Calculated properties

[DFT (r2SCAN)] FeNi3S4 (P-43m) (remark: doubtful): total magnetic moment = 0.19 μB per formula unit
[r2SCAN+rVV10] Na3SiTe3 (P21/c): magnetic moment = 0.00 μB/formula unit
[r2SCAN+U] CrSn2F11 (Iba2): net magnetic moment = 3.00 μB/formula unit
[PBE+D3(BJ)] VPBr (P63mc): magnetic moment = 0.44 μB/formula unit
[BEEF-vdW] AgBa2PF2 (P63/mmc): magnetic moment = 0.00 μB/formula unit
[DFT (r2SCAN)] Ca3HfSnO7 (Pmc21): magnetic moment per formula unit = 0.00 μB
[vdW-DF3-opt2] PbGe2S3 (Ama2): net magnetic moment = 0.00 μB per formula unit
[DFT-PBE] YRhP (P-62m): magnetic moment per formula unit = 0.00 μB
[r2SCAN+rVV10] SnNbF6 (C2/m): net magnetic moment = 0.00 μB per formula unit
[DFT (r2SCAN)] Co3RuNi4Si4 (Pm) (remark: another spin order may be lower): total spin moment per formula unit = 3.95 μB
[r2SCAN+U] CoF2 (Fm-3m): total magnetic moment = 0.00 μB/formula unit
[DFT (r2SCAN)] Co2IrSi2 (P3m1) (remark: another spin order may be lower): total spin moment = 2.29 μB per formula unit
[r2SCAN-L] MnSe2 (P-3m1): magnetic moment = 2.99 μB/formula unit
[r2SCAN+rVV10] Cs2AgAmI6 (Fm-3m): magnetic moment per formula unit = 6.0 μB
[DFT (r2SCAN)] Sc2ZrAl (I-4m2): total magnetic moment per formula unit = 0.00 μB
[DFT-PBEsol] Mg2IrH3 (I-42m): total spin moment = 0.00 μB per formula unit
[r2SCAN+rVV10] TlAgCdSe2 (I-4m2): magnetic moment = 0.00 μB per formula unit
[DFT (r2SCAN)] Hf2ZnN (Cmcm): magnetic moment = 0.00 μB/formula unit
[DFT (r2SCAN)] Zr4CoCu (P4/mcc) (remark: the magnetic order is undecided): total spin moment = 0.00 μB per formula unit
[DFT (r2SCAN)] Sr2Ca3Si2N6 (C2/c): magnetic moment = 0.00 μB per formula unit
[r2SCAN+rVV10] HfCo2Bi (P3) (remark: the magnetic order is undecided): magnetic moment = 1.90 μB/formula unit
[DFT-PBE] MnFe2ZrTe2 (P-4m2): magnetic moment = 3.0 μB/formula unit
[r2SCAN+U] Cs2LiCeI6 (Fm-3m): magnetic moment = 1.0 μB per formula unit
[DFT (r2SCAN)] InZr4N3 (P63/mmc): total magnetic moment = 0.00 μB/formula unit